First-principles data

formula; symmetry; functional; absorption threshold for vertical transitions at α = 1 μm⁻¹ [eV]; theoretical absorption edge offset above Eg [eV]; absorption threshold for vertical transitions at α = 10 μm⁻¹ [eV]; α_direct at λ = 589 nm [per μm]; ideal solar cell efficiency η (thickness L = 0.5 μm, direct absorption) [%]
Cd2UO5; C2/c; r2SCAN shifted to the HSE06 gap; 4.15; 0.23; 4.72; 0.00; 0.0
hafnium germanate (HfGeO4); I41/a; r2SCAN shifted to the HSE06 gap; 6.44; 0.23; 6.62; 0.00; 0.0